## MoO(AsF6)F3 (P21/c, No. 14)
r²SCAN+rVV10 results
convex hull distance ΔE_hull: 0.0 meV atom⁻¹
atomization energy per atom: 4.11 eV/atom
density ρ: 3.71 g/cm3

## GaP0.6875As0.3125/In0.4375Al0.1875Ga0.375As heterojunction, pseudomorphic on GaAs(001)
HSE06 with spin–orbit coupling results
conduction-band edge of In0.4375Al0.1875Ga0.375As above that of GaP0.6875As0.3125: -0.348 eV
valence-band edge of GaP0.6875As0.3125 above that of In0.4375Al0.1875Ga0.375As: -0.235 eV
computed bandgap of GaP0.6875As0.3125: 1.66 eV
computed bandgap of In0.4375Al0.1875Ga0.375As: 1.07 eV

## tavorite-type V(PO4)F
r²SCAN+U results
bulk modulus B_0: 80 GPa

## CsNa5Se3 (Cmcm, No. 63)
r²SCAN+rVV10 results
convex hull distance ΔE_hull: 38 meV atom⁻¹
atomization energy per atom: 2.86 eV/atom
density ρ: 3.26 g/cm3

## Sc5Al2N7 (R-3m, No. 166)
PET-OMAD-S (machine-learned potential) results
lowest optical phonon frequency at Γ (imaginary shown as negative): 90.69 cm⁻¹
mean phonon thermal conductivity κ_ph at a temperature of 300 K: 18.00 W m⁻¹ K⁻¹
phonon thermal conductivity perpendicular to the c-axis at 300 K: 18.60 W m⁻¹ K⁻¹
lattice thermal conductivity κ_L along c at 300 K: 16.79 W m⁻¹ K⁻¹
Tr(κ_L)/3 at 300 K with zero isotopic mass variance: 18.00 W m⁻¹ K⁻¹

## Sr2Ca2BiSbO (I4mm, No. 107)
r²SCAN+rVV10 shifted to the HSE06 gap results
refractive index for 589 nm light polarised normal to the c axis: 3.29
RI at 589 nm (along c): 3.19

## CdBe3S3Te (R3m, No. 160)
PBEsol results
cell volume per atom: 18.5 Å^3/atom

## Rb2Si4O9 (P63/m), at 600 K
r²SCAN results
lattice thermal conductivity along the a axis within a single 100 nm grain: 2.2 W m⁻¹ K⁻¹
phonon thermal conductivity in the b direction inside one 100 nm grain: 2.2 W m⁻¹ K⁻¹
c-axis κ_ph within one 100 nm crystallite: 4.0 W m⁻¹ K⁻¹

## phosphorus occupying the arsenic site at the boundary between the Al0.25Ga0.75As layer and the underlying GaAs(001), at a coverage of 1.56 × 10¹⁴ atoms cm⁻²
r²SCAN results
E(As site, bulk GaAs) − E(main interface site): 0.03 eV
energy change on moving the impurity from the main interface site to the arsenic site in the eighth atomic layer of GaAs: 0.03 eV
E(As site, 4th atomic layer of GaAs) − E(main interface site): 0.03 eV
solute energy relative to the main interface site (substituted for As, second atomic layer on the GaAs side): 0.03 eV
energy change on moving the impurity from the main interface site to the As site in the first atomic layer of Al0.25Ga0.75As: 0.00 eV
E(As site, bulk Al0.25Ga0.75As) − E(main interface site): 0.00 eV

## film of B1 MgO(100) on tetragonal InGaSb2(001) [zincblende (100)]
r²SCAN+rVV10 results
work of separation W_sep: 0.429 J/m^2
shortest distance across the interface: 1.97 Å
interface dipole Δ: -1.16 eV

## Fm-3m Au(111) on I-42m Ag2BaGeS4(110), fit 3
r²SCAN+rVV10 with HSE06 band edges results
remark: this method failed a lab check: a barrier's change between two metals on one substrate
n-SBH: 1.27 eV
p-SBH: 0.357 eV

## LaCuPCl (R-3m, No. 166)
r²SCAN+rVV10 results
heat of formation: -1.56 eV/atom